Simulation summary

1. CoBr2Cl2 (P-3m1, #164): r2SCAN+rVV10 (remark: the magnetic order is undecided) net magnetic moment 0.59 μB/atom